We ran HSE06, as a correction to r2SCAN+rVV10 on a (001) slab of ReSb5O12(SO4)4 in P-1 and found that its surface ionisation potential at the HSE06 level is 10.40 eV and its HSE06 electron affinity of the most stable surface is 7.43 eV.
We ran HSE06, as a correction to r2SCAN+rVV10 on a (001) slab of Ag2HgSiTe4 in I-42m (remark: about 0.5 eV more on a face of like energy) and found that its surface ionisation potential at the HSE06 level is 4.91 eV and its surface electron affinity (EA) from the HSE06 hybrid functional is 4.10 eV.
When a (001) slab of CsAgTe in P4/nmm is calculated with HSE06, as a correction to r2SCAN+rVV10, the surface ionisation potential at the HSE06 level is 2.03 eV and the HSE06 electron affinity of the most stable surface is 0.27 eV.
We ran HSE06, as a correction to r2SCAN+rVV10 on a (0001) slab of As2Te2S in R-3m and found that its surface ionisation potential at the HSE06 level is 4.62 eV and its surface electron affinity (EA) from the HSE06 hybrid functional is 3.78 eV.